Computed values

Co3Ru2Cu2 (C2/m) was studied in HSE03, where its density of states within about 0.2 eV of the Fermi level equals 0.480 states/eV per atom, its spin polarisation near the Fermi level equals 3.58 % and its largest spin moment on one atom equals 2.126 μB.
Within DFT (PBEsol), rhombohedral Ca3ZnV2O8 (R-3m, rhombohedral) is found to have a net moment of 0.14 μB per atom.
Ag2TiIn (Fm-3m) was studied in DFT (r2SCAN), where its elastic constant (C11) equals 106 GPa, its elastic constant (C12) equals 102 GPa and its elastic constant (C44) equals 70.4 GPa.
2H-VS2 (P6_3/mmc, hexagonal) was studied in DFT (PBEsol), where its net moment equals 0.24 μB per atom.
V6CoGa (Pm-3) was studied in DFT (r2SCAN), where its electrons per atom (filled shells, V 3d) equals 4.0, its band centre from the Fermi level (filled shells, V 3d) equals -1.79 eV, its electrons per atom (filled shells, Co 3d) equals 7.8, its band centre from the Fermi level (filled shells, Co 3d) equals -2.33 eV, its electrons per atom (filled shells, Ga 4s) equals 1.2 and its band centre from the Fermi level (filled shells, Ga 4s) equals -7.67 eV.
Holes in Bi2Cu2O2SeS (P4mm) was studied in HSE06+SOC, where its Seebeck coefficient at 300 K (doping 1e+18 per cm³) equals 583 μV/K, its Seebeck coefficient at 300 K (doping 1e+19 per cm³) equals 387 μV/K, its Seebeck coefficient at 300 K (doping 1e+20 per cm³) equals 211 μV/K and its Seebeck coefficient at 300 K (doping 1e+21 per cm³) equals 99 μV/K.
tetragonal BaSc2Bi2O (P4/mmm, tetragonal) was studied in r²SCAN+rVV10, where its interband ε2 (0.5 eV) equals 8.9, its interband ε2 (0.75 eV) equals 11, its interband ε2 (1 eV) equals 9.6, its interband ε2 (1.25 eV) equals 9.4, its interband ε2 (1.5 eV) equals 8.0 and its interband ε2 (2 eV) equals 9.1.
rhombohedral Ba3MnThS6 (R-3c, rhombohedral) was studied in r²SCAN+rVV10 shifted to the HSE06 gap, where its onset of direct absorption at 1 per μm equals 2.87 eV, its calculated onset above band gap equals 0.12 eV, its onset of direct absorption at 10 per μm equals 3.82 eV, its direct absorption at 589 nm equals 0.00 per μm and its efficiency of an ideal solar cell 0.5 μm thick by direct absorption equals 5.9 %.
hexagonal ZrPdGe (P6_3mc, hexagonal) was studied in PET-MAD-S 1.6 (machine-learned potential), where its energy of formation equals -0.86 eV per atom.
SrIr2P2 (P3221) (at 300 K) was studied in DFT (r2SCAN), where its lattice thermal conductivity (a) equals 5.4 W/(m K), its lattice thermal conductivity (b) equals 5.4 W/(m K) and its lattice thermal conductivity (c) equals 9.4 W/(m K).
Within r²SCAN+rVV10, monoclinic NiN4H6O4 (C2/m, monoclinic) (4 GPa) is found to have a median energy of the optical transitions of 5.940 eV.
Within DFT (r2SCAN), monoclinic AlTi2Te4 (C2/m, monoclinic) is found to have a magnetisation of 0.18 T and a spin polarisation at Fermi level of 62 %.
Within r²SCAN+rVV10, C17H15ClO5 (P-1) is found to have a mean electron mass of 5.30 electron masses.
Within DFT (r2SCAN), tetragonal LiV3Co4Sb4 (I-42m, tetragonal) is found to have a quadrupole coupling size (Co) of 37.7 MHz and a highest NQR line (Co) of 8.04 MHz.
Within DFT (r2SCAN), SrCaZnAsP (Cmc21) is found to have an electrons per atom (filled shells, Zn 3d) of 10, a band centre from the valence band top (filled shells, Zn 3d) of -7.06 eV, an electrons per atom (filled shells, As 4s) of 1.8, a band centre from the valence band top (filled shells, As 4s) of -10.31 eV, an electrons per atom (filled shells, As 4p) of 4.8 and a band centre from the valence band top (filled shells, As 4p) of -1.90 eV.
Within DFT (r2SCAN), a statistically disordered mixed crystal of TaVO5 (C2/c, monoclinic) is found to have an energy of formation of -2.74 eV per atom.